rhombohedral potassium zinc tin fluoride (K2ZnSnF6) (space group R-3, rhombohedral) by r2SCAN → m* of holes parallel to the (001) plane 1.3 m₀, hole effective mass along the c axis 1.4 m₀
C14H26N4 (space group P-1) by r²SCAN+rVV10 → hole mass mh at 17° off the b-axis 5.0 m₀, hole effective mass mh* at 25° to the [1−11] axis 6.5 m₀, hole effective mass mh* at 27° to the [11−1] axis 14 m₀
Na2LaNdSe4 (space group P2/m) by r²SCAN+rVV10 → hole effective mass perpendicular to the bc plane 0.68 m₀, hole effective mass along the c axis 2.1 m₀, effective mass of holes in the b direction 2.1 m₀
trigonal sodium thallium thorium chloride (NaTlThCl6) (space group P-31c, trigonal) by r²SCAN+rVV10 → m* of holes parallel to the (001) plane 1.1 m₀, hole effective mass along the c axis 0.82 m₀
Cs2HfI2Br4 (space group I4/mmm) by r²SCAN+rVV10 → m* of holes parallel to the (001) plane 1.9 m₀, hole effective mass along the c axis 0.78 m₀
tetragonal barium bismuth oxide (Ba6Bi4O) (space group P4/mnc, tetragonal) by r²SCAN+rVV10 → m* of holes parallel to the (001) plane 1.1 m₀, hole effective mass along the c axis 6.0 m₀
SrCdAsF (space group P4/nmm) by r2SCAN → m* of holes parallel to the (001) plane 0.35 m₀
triclinic barium silver osmium bromide (BaAg2OsBr8) (space group P-1, triclinic) by r²SCAN+rVV10 → mh* (7° from c*) 2.1 m₀, hole effective mass mh* at 7° to the [110] axis 3.9 m₀, hole effective mass mh* at 3° to the [1−10] axis 25 m₀
CaLaMnCrO6 (space group Pc) by r²SCAN+U → hole eff. mass (17° from c) 4.7 m₀, mh* perpendicular to that direction 4.2 m₀
monoclinic potassium vanadium oxide (KV6O11) (space group P2_1, monoclinic) by r²SCAN+U → effective mass of holes at 13° to the bc-plane normal 3.1 m₀, hole eff. mass (13° from c) 4.1 m₀, effective mass of holes in the b direction 14 m₀
monoclinic K2ReBr4F2 (space group C2/m, monoclinic) by r²SCAN+rVV10 → effective mass of holes at 17° to the bc-plane normal 2.1 m₀, effective mass of holes in the b direction 4.8 m₀, hole eff. mass (17° from c) 5.5 m₀
C2H4NaO6P (space group P2/c) by r²SCAN+rVV10 → mh* (3° from a) 6.3 m₀, mh* (3° from c*) 17 m₀, effective mass of holes in the b direction 27 m₀